{"compound": "Nb3VO8", "space_group": "Pmmm", "system": "-0.8% uniaxial strain along [100]", "method": "SevenNet-l3i5 (machine-learned potential)", "volume [Å³/atom]": 12.0}
{"compound": "Al3Ni on amorphous Al2O3", "method": "r2SCAN with HSE06 band edges", "remark": "a learned potential made the glass; doubtful", "hole barrier [eV]": 4.69}
{"compound": "Cu2CdSiTe2Se2", "space_group": "Fmm2", "system": "In on Cd's site, in the growth that favours it most", "method": "r2SCAN+rVV10 with HSE06 band edges", "formation energy with Fermi level in mid gap [eV]": 0.58}
{"compound": "Ba8 O17 Sb4", "space_group": "Cm", "method": "GW (G₀W₀@r2SCAN)", "theoretical band gap [eV]": 3.74}